First-principles data

ScAu2 (I4/mmm) was studied in LAK, where its cell volume V (6 atoms) equals 116.0 Å³.
Within r²SCAN+U, Rb4Np3O10 (I4/mmm) is found to have a cell volume (34 atoms) of 587.9 Å³ and a volume per atom of 17.29 Å³.
Within PET-OMAD-S (machine-learned potential), MgTiO3 (P4mm) is found to have a unit cell volume (Z = 1) of 60.67 Å³.
Within MACE-MPA-0 (machine-learned potential), CrRu5 (Cmmm) is found to have a volume of the unit cell (Z = 2) of 164.8 Å³.
Zn2Ge2Bi3As (C2) was studied in HSEsol+SOC, where its conventional cell volume equals 455.1 Å³ and its number of atoms in the cell equals 16.
Within PBEsol, AgSn (P4/nmm) is found to have a cell volume of 84.74 Å³, a number of atoms in the cell of 4 and a volume per atom of 21.18 Å³.
Ba2SrSnS4 (Imma) was studied in r²SCAN+rVV10, where its volume of the conventional unit cell (Z = 4) equals 934.7 Å³.
Within EAM (force field), Fe2PtNi (I4/mmm) is found to have a conventional cell volume of 94.25 Å³, a number of atoms in the cell of 8 and a volume per atom of 11.78 Å³.
RbCuInF6 (Imma) was studied in r2SCAN, where its unit cell volume (36 atoms) equals 609.5 Å³.
PbCl2-type stannous chloride was studied in r²SCAN+rVV10, where its conventional cell volume equals 314.3 Å³ and its number of formula units Z equals 4.
CdPtSn (F-43m) was studied in LDA, where its unit cell volume (12 atoms) equals 250.7 Å³.
Within PBEsol, NiAg3 (I4/mmm) is found to have a cell volume of 120.2 Å³ and a number of formula units Z of 2.
NiPdTe (P2_1/m) was studied in r²SCAN+rVV10, where its cell volume V (Z = 2) equals 98.52 Å³ and its volume per atom equals 16.42 Å³.
Within r2SCAN, Ti3NbCo4Ni2Al2 (Cm) is found to have a unit-cell volume of 308.3 Å³ and a number of atoms in the cell of 24.
La6RuRhIn2 (R-3) was studied in r2SCAN, where its unit cell volume (hexagonal axes) equals 978.9 Å³ and its number of atoms in the cell equals 30.
Within PBEsol, TiSe2O6 (P21/c) is found to have a conventional cell volume (18 atoms) of 253.1 Å³.
Sn3GeSe8 (P2/m) was studied in rev-vdW-DF2, where its unit cell volume (12 atoms) equals 305.1 Å³.
PtNi2CuAl6 (P3m1) was studied in PET-OMat-S (machine-learned potential), where its unit-cell volume (10 atoms) equals 147.7 Å³.
Within PBEsol, CdZnTe2 (Pna21) is found to have a volume of the unit cell of 490.5 Å³, a number of formula units Z of 4 and a volume per atom of 30.66 Å³.
Within r2SCAN, MnZn3 (P6_3/mmc) is found to have a unit cell volume of 111.5 Å³ and a number of formula units Z of 2.
Within PBEsol, CaTiBr5 (C2/c) is found to have a cell volume V (28 atoms) of 842.2 Å³.
Zr2TiNi (P4/mmm) was studied in r2SCAN, where its unit cell volume equals 72.51 Å³ and its number of formula units Z equals 1.
Zr24SbO47 (P1) was studied in r2SCAN, where its volume of the conventional unit cell (72 atoms) equals 864.0 Å³.
Ni3GeTe2 (P6_3/mmc) was studied in PBEsol, where its cell volume V equals 212.4 Å³ and its number of atoms in the cell equals 12.